First-principles data

r²SCAN run on B11 ZrAg(001) in P4/nmm, #129 finished: surface energy = 1.30 J/m2
GGA-PBEsol run on Cu2 In3 Sn1(110) in Fmm2, #42 finished: surface energy = 0.69 J/m2
r²SCAN run on Nb8 Ni1(100) in I4/mmm, #139, 9.6 Å film finished: surface energy = 2.62 J/m2
r²SCAN run on As4 Ge1 Rh10(01-18) in R-3m, #166 finished: surface energy = 1.65 J/m2
PET-OMat-S (machine-learned potential) run on rhombohedral perovskite LaNiO3(11-20), 8.1 Å film finished: surface energy = 0.96 J/m2
r²SCAN+rVV10 run on Hf4In5Al in P4/m, (211) surface finished: surface energy = 1.47 J/m2